α-Al4C4Si; r2SCAN; unit-cell volume 201.8 Å³; number of formula units Z 2
Al8As7Sb (I-42m); SOGGA; unit cell volume 751.3 Å³; number of formula units Z 2; volume per atom 23.48 Å³
bcc hafnium; r2SCAN; volume of the conventional unit cell 44.32 Å³; number of atoms in the cell 2
Pd2AuGaO5 (C2/m); r2SCAN; volume of the conventional unit cell (Z = 8) 842.4 Å³; volume per atom 11.70 Å³
Hf6C3N (C2); HSE06; conventional cell volume (20 atoms) 294.4 Å³
Pt3Se3Te (R3m); vdW-DF3-opt2; unit-cell volume (hexagonal axes, 21 atoms) 438.5 Å³
CdMg2Se4Zn (Cm); r2SCAN; conventional cell volume (16 atoms) 415.6 Å³
Ga3Nb (I4/mmm); WC; conventional cell volume (Z = 2) 123.9 Å³